Simulation summary

intermetallic NiIrCuSn (F4̄3m) / r2SCAN / conventional cell volume (16 atoms) 225.8 Å³
In3GaO6 (R-3) / r2SCAN / conventional cell volume (hexagonal axes) 732.0 Å³ / number of formula units Z 6
AlInGa₂O₆ (aluminum indium gallium oxide) (R3) / PBEsol / conventional cell volume (hexagonal axes) 304.7 Å³ / number of formula units Z 3
Pb2ZrTiO6 (P4/mmm) / r2SCAN / conventional cell volume 133.4 Å³ / number of atoms in the cell 10
SrAuTeF (Cmme) / r²SCAN+rVV10 / conventional cell volume (Z = 4) 371.2 Å³
TaNb2InC2 (P63/mmc) / r2SCAN / conventional cell volume 169.6 Å³ / number of atoms in the cell 12
HfIr7 (Fm-3m) / HSEsol / conventional cell volume (Z = 4) 458.0 Å³
intermetallic Mg₄RhBi (C2/c) / r2SCAN / conventional cell volume (24 atoms) 588.5 Å³
intermetallic Sc₂MgCo (P4/mmm) / r2SCAN / conventional cell volume 79.08 Å³ / number of atoms in the cell 4 / volume per atom 19.77 Å³
AgInTe₂ (silver indium telluride) (R3̄m) / r2SCAN / conventional cell volume (hexagonal axes) 326.2 Å³ / number of formula units Z 3
ScGaBi₂S₆ (scandium gallium bismuth sulfide) (Pm) / r2SCAN / conventional cell volume (Z = 1) 250.8 Å³
LaAg2TeO6 (P21/c) / r2SCAN / conventional cell volume 273.6 Å³ / number of formula units Z 2
Ba3Sn4F2 (I4/mmm) / r²SCAN+rVV10 / conventional cell volume (18 atoms) 569.2 Å³
Sr₂SSe (R3m) / SCAN / conventional cell volume (hexagonal axes) 351.3 Å³ / number of formula units Z 3
intermetallic MgFe₁₂Sn₁₂ (P6/mmm) / r2SCAN / conventional cell volume 445.7 Å³ / number of formula units Z 1
Bi3AsSe3 (P21/m) / r²SCAN+rVV10 / conventional cell volume (Z = 2) 416.2 Å³
intermetallic Li₃Ir₂ (R3̄m) / PBEsol / conventional cell volume (hexagonal axes, 15 atoms) 208.7 Å³ / volume per atom 13.91 Å³
HgWN₂ (mercury tungsten nitride) (P6₃/mmc) / PBEsol / conventional cell volume (Z = 2) 101.3 Å³ / volume per atom 12.67 Å³
Ac₆Sb₅F₃ (P2/c) / r²SCAN+rVV10 / conventional cell volume 879.8 Å³ / number of atoms in the cell 28
Sn₂CGe (P3m1) / PET-OMat-S (machine-learned potential) / conventional cell volume (4 atoms) 91.09 Å³
CsMg₂Cd₂As₃ (cesium magnesium cadmium arsenide) (Pmmm) / PBEsol / conventional cell volume (8 atoms) 212.5 Å³ / volume per atom 26.56 Å³
CsI (cesium iodide) (P6₃/mmc) / PET-OMAD-S (machine-learned potential) / conventional cell volume 276.6 Å³ / number of formula units Z 2
Mo₄SSe₃Te₄ (Cm) / rev-vdW-DF2 / conventional cell volume 544.2 Å³ / number of formula units Z 2
Y₂TaS₅ (yttrium tantalum sulfide) (P1̄) / r²SCAN+rVV10 / conventional cell volume 1886 Å³ / number of formula units Z 10